{"formula": "pyrite-type NiSe2", "sg": "Pa-3", "xc": "LDA", "volume of the conventional unit cell [Å³]": 192.6, "number of atoms in the cell": 12}
{"formula": "AlAs2Ga", "sg": "P3m1", "xc": "SCAN", "unit cell volume [Å³]": 91.13, "number of atoms in the cell": 4}
{"formula": "O6TaTeY", "sg": "P21/m", "xc": "GGA-PBE", "unit cell volume [Å³]": 309.2, "number of formula units Z": 2, "volume per atom [Å³]": 17.18}
{"formula": "AsBaGePd2", "sg": "I4/mmm", "xc": "r²SCAN", "cell volume [Å³]": 421.4, "number of atoms in the cell": 20}
{"formula": "Ca3YHf2As6", "sg": "C2/m", "xc": "GGA-PBEsol", "conventional cell volume [Å³]": 549.9, "number of atoms in the cell": 24}
{"formula": "WP2", "sg": "C2/m", "xc": "r²SCAN", "unit-cell volume (12 atoms) [Å³]": 176.3}
{"formula": "Mn12F23", "sg": "Cmmm", "xc": "r2SCAN+U+rVV10", "unit-cell volume [Å³]": 1868, "number of formula units Z": 4}
{"formula": "Ba2LaNbO6", "sg": "C2/m", "xc": "PET-OMAD-S (machine-learned potential)", "unit-cell volume (20 atoms) [Å³]": 321.7}